Simulation summary

| crystal | symmetry | theory | n-type doping limit below the conduction-band bottom [eV] | p-type doping limit above the valence-band top [eV] | higher doping limit [eV] |
|---|---|---|---|---|---|
| CuCd2GaTe4 | I-42m | the study of doping limits (r2SCAN+rVV10, against HSE06's band edges) | 0.51 | 0.19 | 0.51 |
| WBaN3 | P2_1/c | the study of doping limits (r2SCAN, against HSE06's band edges) | 0.36 | 0.49 | 0.49 |